{"formula": "LuMgNO", "sg": "Pmma, orthorhombic", "xc": "SevenNet-l3i5 (machine-learned potential)", "unit cell volume [Å³]": 109.4, "number of atoms in the cell": 8}
{"formula": "As₂O₇SrZn", "sg": "P2₁/c, monoclinic", "xc": "HSE06", "unit cell volume [Å³]": 616.0, "number of atoms in the cell": 44}
{"formula": "CsCl-type CoFe", "xc": "LDA", "unit cell volume (2 atoms) [Å³]": 21.11}
{"formula": "titanium aluminum carbide 312 MAX phase", "xc": "optB88-vdW", "unit cell volume (Z = 2) [Å³]": 152.9, "volume per atom [Å³]": 12.74}
{"formula": "KNaO₂", "sg": "P6₃/mmc, hexagonal", "xc": "B3LYP", "unit cell volume [Å³]": 126.2, "number of formula units Z": 2}
{"formula": "B₂Ga", "sg": "P6/mmm, hexagonal", "xc": "HSE06", "unit cell volume (Z = 1) [Å³]": 27.88}
{"formula": "Al₆Ga₂Ni", "sg": "Immm, orthorhombic", "xc": "r2SCAN", "unit cell volume [Å³]": 308.3, "number of formula units Z": 2}
{"formula": "magnesium polonide", "sg": "F-43m, cubic", "xc": "r2SCAN", "unit cell volume [Å³]": 295.0, "number of atoms in the cell": 8}
{"formula": "ClRhTe", "sg": "C2/m, monoclinic", "xc": "rev-vdW-DF2", "unit cell volume [Å³]": 276.3, "number of atoms in the cell": 12}
{"formula": "ZnIn2O4", "sg": "Pnma", "xc": "r2SCAN", "unit cell volume (28 atoms) [Å³]": 360.1}
{"formula": "Ba₂CoN₂Rh", "sg": "P-3m1, trigonal", "xc": "r²SCAN+rVV10", "unit cell volume [Å³]": 146.9, "number of formula units Z": 1}
{"formula": "Co₂NNiZn", "sg": "P4/mmm, tetragonal", "xc": "PET-OMat-S (machine-learned potential)", "unit cell volume [Å³]": 52.67, "number of atoms in the cell": 5, "volume per atom [Å³]": 10.54}